First-principles data

| crystal | space group | system | method | remark | result |
|---|---|---|---|---|---|
| CuScW₂O₈ | P-1, #2 | valence-band holes | r2SCAN with spin–orbit coupling | The undoped crystal's own electrons and holes change the coefficient by 10 μV/K or more up to 10¹⁹ per cm³ at 900 K, and the second set's often at heavier doping and lower temperature too. Those values, of which some even have their sign reversed, hang on the gap, and on giving electrons and holes the same relaxation time. r2SCAN usually makes a gap too narrow. HSE06 gives these bands a gap of 2.08 eV | 900 K Seebeck coefficient when doped to 1e+18 carriers per cubic centimeter -37 μV/K; 900 K Seebeck coefficient when doped to 1e+19 carriers per cubic centimeter 532 μV/K; 900 K Seebeck coefficient when doped to 1e+20 carriers per cubic centimeter 385 μV/K; 900 K Seebeck coefficient when doped to 1e+21 carriers per cubic centimeter 190 μV/K |
| ordered MoTe₁.₅Se₀.₅ | P3m1, #156 | valence-band holes | r2SCAN with spin–orbit coupling | The undoped crystal's own electrons and holes change the coefficient by 10 μV/K or more up to 10¹⁸ per cm³ at 600 K and up to 10¹⁹ at 900 K, and the second set's often at heavier doping and lower temperature too. Those values, of which some even have their sign reversed, hang on the gap, and on giving electrons and holes the same relaxation time. r2SCAN usually makes a gap too narrow. HSE06 gives these bands a gap of 0.95 eV | 900 K Seebeck coefficient when doped to 1e+18 carriers per cubic centimeter -76 μV/K; 900 K Seebeck coefficient when doped to 1e+19 carriers per cubic centimeter 248 μV/K; 900 K Seebeck coefficient when doped to 1e+20 carriers per cubic centimeter 299 μV/K; 900 K Seebeck coefficient when doped to 1e+21 carriers per cubic centimeter 127 μV/K |
| Y₂Ti₂O₅S₂ | I4/mmm, #139 | electrons in the conduction band | r2SCAN with spin–orbit coupling | The undoped crystal's own electrons and holes change the coefficient by 10 μV/K or more up to 10¹⁸ per cm³ at 900 K, and the second set's often at heavier doping and lower temperature too. Those values hang on the gap, and on giving electrons and holes the same relaxation time. r2SCAN usually makes a gap too narrow. HSE06 gives these bands a gap of 1.91 eV | 900 K Seebeck coefficient when doped to 1e+18 carriers per cubic centimeter -600 μV/K; 900 K Seebeck coefficient when doped to 1e+19 carriers per cubic centimeter -473 μV/K; 900 K Seebeck coefficient when doped to 1e+20 carriers per cubic centimeter -276 μV/K; 900 K Seebeck coefficient when doped to 1e+21 carriers per cubic centimeter -91 μV/K |
| Al3O3N | Pnma | holes | HSE06 with spin–orbit coupling | - | 900 K Seebeck coefficient when doped to 1e+18 carriers per cubic centimeter 763 μV/K; 900 K Seebeck coefficient when doped to 1e+19 carriers per cubic centimeter 565 μV/K; 900 K Seebeck coefficient when doped to 1e+20 carriers per cubic centimeter 368 μV/K; 900 K Seebeck coefficient when doped to 1e+21 carriers per cubic centimeter 180 μV/K |
| 2H-CuGaO₂ | P6₃/mmc, #194 | electrons in the conduction band | r2SCAN with spin–orbit coupling | - | 900 K Seebeck coefficient when doped to 1e+18 carriers per cubic centimeter -544 μV/K; 900 K Seebeck coefficient when doped to 1e+19 carriers per cubic centimeter -352 μV/K; 900 K Seebeck coefficient when doped to 1e+20 carriers per cubic centimeter -171 μV/K |
| monoclinic SrBiO₃ | - | valence-band holes | HSE06 with spin–orbit coupling | - | 900 K Seebeck coefficient when doped to 1e+18 carriers per cubic centimeter 638 μV/K; 900 K Seebeck coefficient when doped to 1e+19 carriers per cubic centimeter 540 μV/K; 900 K Seebeck coefficient when doped to 1e+20 carriers per cubic centimeter 343 μV/K; 900 K Seebeck coefficient when doped to 1e+21 carriers per cubic centimeter 147 μV/K |
| Rb2PtC2 | P-3m1 | holes | HSE06 with spin–orbit coupling | - | 900 K Seebeck coefficient when doped to 1e+18 carriers per cubic centimeter 741 μV/K; 900 K Seebeck coefficient when doped to 1e+19 carriers per cubic centimeter 545 μV/K; 900 K Seebeck coefficient when doped to 1e+20 carriers per cubic centimeter 346 μV/K; 900 K Seebeck coefficient when doped to 1e+21 carriers per cubic centimeter 139 μV/K |
| CaBO2(OH) | P21/c | holes | HSE06 with spin–orbit coupling | - | 900 K Seebeck coefficient when doped to 1e+18 carriers per cubic centimeter 826 μV/K; 900 K Seebeck coefficient when doped to 1e+19 carriers per cubic centimeter 628 μV/K; 900 K Seebeck coefficient when doped to 1e+20 carriers per cubic centimeter 429 μV/K; 900 K Seebeck coefficient when doped to 1e+21 carriers per cubic centimeter 229 μV/K |
| Cs₂PSe₅ | P-1, #2 | valence-band holes | HSE06 with spin–orbit coupling | - | 900 K Seebeck coefficient when doped to 1e+18 carriers per cubic centimeter 732 μV/K; 900 K Seebeck coefficient when doped to 1e+19 carriers per cubic centimeter 533 μV/K; 900 K Seebeck coefficient when doped to 1e+20 carriers per cubic centimeter 335 μV/K; 900 K Seebeck coefficient when doped to 1e+21 carriers per cubic centimeter 144 μV/K |
| LaMg₃Bi₃ | R-3, #148 | valence-band holes | HSE06 with spin–orbit coupling | - | 900 K Seebeck coefficient when doped to 1e+18 carriers per cubic centimeter 103 μV/K; 900 K Seebeck coefficient when doped to 1e+19 carriers per cubic centimeter 212 μV/K; 900 K Seebeck coefficient when doped to 1e+20 carriers per cubic centimeter 158 μV/K |
| CoTaTe₂ | P3m1, #156 | electrons in the conduction band | HSE06 with spin–orbit coupling | - | 900 K Seebeck coefficient when doped to 1e+18 carriers per cubic centimeter 41 μV/K; 900 K Seebeck coefficient when doped to 1e+19 carriers per cubic centimeter -336 μV/K; 900 K Seebeck coefficient when doped to 1e+20 carriers per cubic centimeter -406 μV/K; 900 K Seebeck coefficient when doped to 1e+21 carriers per cubic centimeter -215 μV/K |
| ZnPdTeO₆ | P-31c, #163 | electrons in the conduction band | r2SCAN with spin–orbit coupling | - | 900 K Seebeck coefficient when doped to 1e+18 carriers per cubic centimeter -805 μV/K; 900 K Seebeck coefficient when doped to 1e+19 carriers per cubic centimeter -606 μV/K; 900 K Seebeck coefficient when doped to 1e+20 carriers per cubic centimeter -408 μV/K; 900 K Seebeck coefficient when doped to 1e+21 carriers per cubic centimeter -213 μV/K |
| Bi₂WO₆ | Aea2, #41 | valence-band holes | r2SCAN with spin–orbit coupling | - | 900 K Seebeck coefficient when doped to 1e+18 carriers per cubic centimeter 814 μV/K; 900 K Seebeck coefficient when doped to 1e+19 carriers per cubic centimeter 616 μV/K; 900 K Seebeck coefficient when doped to 1e+20 carriers per cubic centimeter 418 μV/K; 900 K Seebeck coefficient when doped to 1e+21 carriers per cubic centimeter 224 μV/K |
| AlSiSe | R-3m, #166 | valence-band holes | r2SCAN with spin–orbit coupling | - | 900 K Seebeck coefficient when doped to 1e+18 carriers per cubic centimeter 634 μV/K; 900 K Seebeck coefficient when doped to 1e+19 carriers per cubic centimeter 437 μV/K; 900 K Seebeck coefficient when doped to 1e+20 carriers per cubic centimeter 247 μV/K; 900 K Seebeck coefficient when doped to 1e+21 carriers per cubic centimeter 96 μV/K |
| BaMgF₄ | Cmcm, #63 | valence-band holes | r2SCAN with spin–orbit coupling | The holes are so heavy that they may hop rather than move in bands, which the calculation assumes | 900 K Seebeck coefficient when doped to 1e+18 carriers per cubic centimeter 941 μV/K; 900 K Seebeck coefficient when doped to 1e+19 carriers per cubic centimeter 743 μV/K; 900 K Seebeck coefficient when doped to 1e+20 carriers per cubic centimeter 544 μV/K; 900 K Seebeck coefficient when doped to 1e+21 carriers per cubic centimeter 347 μV/K |
| Mg₂ScNbN₄ | P2/m, #10 | electrons in the conduction band | r2SCAN with spin–orbit coupling | The undoped crystal's own electrons and holes change the coefficient by 10 μV/K or more up to 10¹⁸ per cm³ at 600 K and up to 10¹⁹ at 900 K, and the second set's often at heavier doping and lower temperature too. Those values hang on the gap, and on giving electrons and holes the same relaxation time. r2SCAN usually makes a gap too narrow. HSE06 gives these bands a gap of 1.08 eV | 900 K Seebeck coefficient when doped to 1e+18 carriers per cubic centimeter -152 μV/K; 900 K Seebeck coefficient when doped to 1e+19 carriers per cubic centimeter -301 μV/K; 900 K Seebeck coefficient when doped to 1e+20 carriers per cubic centimeter -181 μV/K; 900 K Seebeck coefficient when doped to 1e+21 carriers per cubic centimeter -74 μV/K |
| BaAl₂Se₄ | Cccm, #66 | valence-band holes | r2SCAN with spin–orbit coupling | - | 900 K Seebeck coefficient when doped to 1e+18 carriers per cubic centimeter 721 μV/K; 900 K Seebeck coefficient when doped to 1e+19 carriers per cubic centimeter 522 μV/K; 900 K Seebeck coefficient when doped to 1e+20 carriers per cubic centimeter 326 μV/K; 900 K Seebeck coefficient when doped to 1e+21 carriers per cubic centimeter 142 μV/K |
| Ag₂TiF₆ | P-31m, #162 | valence-band holes | HSE06 with spin–orbit coupling | The holes are so heavy that they may hop rather than move in bands, which the calculation assumes | 900 K Seebeck coefficient when doped to 1e+18 carriers per cubic centimeter 918 μV/K; 900 K Seebeck coefficient when doped to 1e+19 carriers per cubic centimeter 720 μV/K; 900 K Seebeck coefficient when doped to 1e+20 carriers per cubic centimeter 522 μV/K; 900 K Seebeck coefficient when doped to 1e+21 carriers per cubic centimeter 322 μV/K |
| alpha-NaOH | - | valence-band holes | HSE06 with spin–orbit coupling | - | 900 K Seebeck coefficient when doped to 1e+18 carriers per cubic centimeter 874 μV/K; 900 K Seebeck coefficient when doped to 1e+19 carriers per cubic centimeter 676 μV/K; 900 K Seebeck coefficient when doped to 1e+20 carriers per cubic centimeter 478 μV/K; 900 K Seebeck coefficient when doped to 1e+21 carriers per cubic centimeter 283 μV/K |
| PdV2O6 | C2/c | electrons | r2SCAN with spin–orbit coupling | The undoped crystal's own electrons and holes change the coefficient by 10 μV/K or more up to 10¹⁸ per cm³ at 600 K and up to 10¹⁹ at 900 K, and the second set's often at heavier doping and lower temperature too. Those values, of which some even have their sign reversed, hang on the gap, and on giving electrons and holes the same relaxation time. r2SCAN usually makes a gap too narrow. HSE06 gives these bands a gap of 1.99 eV | 900 K Seebeck coefficient when doped to 1e+18 carriers per cubic centimeter 148 μV/K; 900 K Seebeck coefficient when doped to 1e+19 carriers per cubic centimeter -239 μV/K; 900 K Seebeck coefficient when doped to 1e+20 carriers per cubic centimeter -365 μV/K; 900 K Seebeck coefficient when doped to 1e+21 carriers per cubic centimeter -179 μV/K |
| Cu₂SiO₃ | Cmc2₁, #36 | electrons in the conduction band | r2SCAN with spin–orbit coupling | - | 900 K Seebeck coefficient when doped to 1e+18 carriers per cubic centimeter -611 μV/K; 900 K Seebeck coefficient when doped to 1e+19 carriers per cubic centimeter -414 μV/K; 900 K Seebeck coefficient when doped to 1e+20 carriers per cubic centimeter -223 μV/K; 900 K Seebeck coefficient when doped to 1e+21 carriers per cubic centimeter -76 μV/K |
| CuAsS₂ | Pnma, #62 | electrons in the conduction band | r2SCAN with spin–orbit coupling | The undoped crystal's own electrons and holes change the coefficient by 10 μV/K or more up to 10¹⁹ per cm³ at 600 K and up to 10²⁰ at 900 K, and the second set's often at heavier doping and lower temperature too. Those values hang on the gap, and on giving electrons and holes the same relaxation time. r2SCAN usually makes a gap too narrow | 900 K Seebeck coefficient when doped to 1e+18 carriers per cubic centimeter -220 μV/K; 900 K Seebeck coefficient when doped to 1e+19 carriers per cubic centimeter -270 μV/K; 900 K Seebeck coefficient when doped to 1e+20 carriers per cubic centimeter -274 μV/K; 900 K Seebeck coefficient when doped to 1e+21 carriers per cubic centimeter -80 μV/K |
| Ca₃MgO₄ | Cmmm, #65 | electrons in the conduction band | r2SCAN with spin–orbit coupling | - | 900 K Seebeck coefficient when doped to 1e+18 carriers per cubic centimeter -657 μV/K; 900 K Seebeck coefficient when doped to 1e+19 carriers per cubic centimeter -460 μV/K; 900 K Seebeck coefficient when doped to 1e+20 carriers per cubic centimeter -270 μV/K; 900 K Seebeck coefficient when doped to 1e+21 carriers per cubic centimeter -117 μV/K |
| Ba₄Bi₂O | I4mm, #107 | electrons in the conduction band | HSE06 with spin–orbit coupling | - | 900 K Seebeck coefficient when doped to 1e+18 carriers per cubic centimeter -127 μV/K; 900 K Seebeck coefficient when doped to 1e+19 carriers per cubic centimeter -277 μV/K; 900 K Seebeck coefficient when doped to 1e+20 carriers per cubic centimeter -139 μV/K |
| Ba₂HfO₄ | Pbam, #55 | electrons in the conduction band | r2SCAN with spin–orbit coupling | - | 900 K Seebeck coefficient when doped to 1e+18 carriers per cubic centimeter -587 μV/K; 900 K Seebeck coefficient when doped to 1e+19 carriers per cubic centimeter -389 μV/K; 900 K Seebeck coefficient when doped to 1e+20 carriers per cubic centimeter -201 μV/K; 900 K Seebeck coefficient when doped to 1e+21 carriers per cubic centimeter -76 μV/K |
| KGaH4 | Pnma | holes | r2SCAN with spin–orbit coupling | - | 900 K Seebeck coefficient when doped to 1e+18 carriers per cubic centimeter 815 μV/K; 900 K Seebeck coefficient when doped to 1e+19 carriers per cubic centimeter 617 μV/K; 900 K Seebeck coefficient when doped to 1e+20 carriers per cubic centimeter 419 μV/K; 900 K Seebeck coefficient when doped to 1e+21 carriers per cubic centimeter 224 μV/K |
| LaAuSb₂ | P4/nmm, #129 | valence-band holes | r2SCAN with spin–orbit coupling | The undoped crystal's own electrons and holes change the coefficient by 10 μV/K or more up to 10²¹ per cm³ at 300 K, up to 10²¹ at 600 K and up to 10²¹ at 900 K, and the second set's often at heavier doping and lower temperature too. Those values, of which some even have their sign reversed, hang on the overlap, and on giving electrons and holes the same relaxation time. r2SCAN can close a real gap. HSE06 gives these bands no gap | 900 K Seebeck coefficient when doped to 1e+18 carriers per cubic centimeter -26 μV/K; 900 K Seebeck coefficient when doped to 1e+19 carriers per cubic centimeter -26 μV/K; 900 K Seebeck coefficient when doped to 1e+21 carriers per cubic centimeter -35 μV/K |
| Nb2Co2GaSb | I-42d | holes | r2SCAN with spin–orbit coupling | The undoped crystal's own electrons and holes change the coefficient by 10 μV/K or more up to 10¹⁹ per cm³ at 900 K, and the second set's often at heavier doping and lower temperature too. Those values hang on the gap, and on giving electrons and holes the same relaxation time. HSE06 gives these bands a gap of 1.22 eV | 900 K Seebeck coefficient when doped to 1e+18 carriers per cubic centimeter 292 μV/K; 900 K Seebeck coefficient when doped to 1e+19 carriers per cubic centimeter 570 μV/K; 900 K Seebeck coefficient when doped to 1e+20 carriers per cubic centimeter 390 μV/K; 900 K Seebeck coefficient when doped to 1e+21 carriers per cubic centimeter 218 μV/K |
| orthorhombic YF₃ | - | electrons in the conduction band | r2SCAN with spin–orbit coupling | - | 900 K Seebeck coefficient when doped to 1e+18 carriers per cubic centimeter -829 μV/K; 900 K Seebeck coefficient when doped to 1e+19 carriers per cubic centimeter -630 μV/K; 900 K Seebeck coefficient when doped to 1e+20 carriers per cubic centimeter -432 μV/K; 900 K Seebeck coefficient when doped to 1e+21 carriers per cubic centimeter -235 μV/K |
| Ruddlesden-Popper Sr2TiO4 | I4/mmm | electrons | r2SCAN with spin–orbit coupling | - | 900 K Seebeck coefficient when doped to 1e+18 carriers per cubic centimeter -640 μV/K; 900 K Seebeck coefficient when doped to 1e+19 carriers per cubic centimeter -441 μV/K; 900 K Seebeck coefficient when doped to 1e+20 carriers per cubic centimeter -243 μV/K; 900 K Seebeck coefficient when doped to 1e+21 carriers per cubic centimeter -64 μV/K |
| wurtzite BeSe | - | electrons in the conduction band | HSE06 with spin–orbit coupling | - | 900 K Seebeck coefficient when doped to 1e+18 carriers per cubic centimeter -759 μV/K; 900 K Seebeck coefficient when doped to 1e+19 carriers per cubic centimeter -561 μV/K; 900 K Seebeck coefficient when doped to 1e+20 carriers per cubic centimeter -365 μV/K; 900 K Seebeck coefficient when doped to 1e+21 carriers per cubic centimeter -181 μV/K |
| Al4SiC4 | P63mc | electrons | r2SCAN with spin–orbit coupling | - | 900 K Seebeck coefficient when doped to 1e+18 carriers per cubic centimeter -610 μV/K; 900 K Seebeck coefficient when doped to 1e+19 carriers per cubic centimeter -413 μV/K; 900 K Seebeck coefficient when doped to 1e+20 carriers per cubic centimeter -223 μV/K; 900 K Seebeck coefficient when doped to 1e+21 carriers per cubic centimeter -71 μV/K |